* monoclinic nickel fluoride (NiF3) in C2: r2SCAN+U total spin moment per formula unit 0.33 μB
* VCrFe4 in F-43m: BEEF-vdW (remark: doubtful; another spin order may be lower) total spin moment per formula unit 8.85 μB
* Na11Ni4Te3O19 in P1: r2SCAN+U (remark: the magnetic order is undecided) total spin moment per formula unit 1.00 μB
* KNaMg2H2F4 in Immm: PBE0 total spin moment per formula unit 0.00 μB
* tetragonal zirconium germanide (ZrGe2) in I41/amd: r2SCAN total spin moment per formula unit 0.00 μB
* rhombohedral cadmium manganese telluride (CdMnTe2) in R3m: LDA (remark: not the ground state) total spin moment per formula unit 5.0 μB
* Hf2Ni3Cu4 in C2/m: r2SCAN total spin moment per formula unit 0.00 μB
* triclinic lanthanum bismuth nickel oxide (LaBi3Ni4O12) in P1: r2SCAN+U total spin moment per formula unit 0.00 μB
* tetragonal lithium strontium aluminum oxide (LiSr2AlO4) in I-4: HSEsol total spin moment per formula unit 0.00 μB
* tetragonal LaAsO4 in I41/a: r2SCAN total spin moment per formula unit 0.00 μB
* delafossite CuYO2 in R-3m: r2SCAN total spin moment per formula unit 0.00 μB
* orthorhombic silver cobalt gallium fluoride (Ag2CoGaF7) in Imma: r2SCAN+U total spin moment per formula unit 0.00 μB
* tetragonal EuSF in P4/nmm: r2SCAN total spin moment per formula unit 6.0 μB
* trigonal iron germanide (Fe2Ge) in P-3m1: r2SCAN total spin moment per formula unit 4.63 μB
* hexagonal samarium manganese phosphide (Sm2Mn12P7) in P-6: r2SCAN (remark: 4f moments left out) total spin moment per formula unit 0.00 μB
* monoclinic lithium platinum arsenide (Li2PtAs2) in P21/c: r2SCAN+rVV10 total spin moment per formula unit 0.00 μB